{"formula": "Hg3BeSe4", "sg": "I-42m", "xc": "HSE06", "calculated band gap [eV]": 0.80}
{"formula": "InSnSb", "sg": "I4mm, no. 107", "xc": "HSE06", "calculated band gap [eV]": 0.00}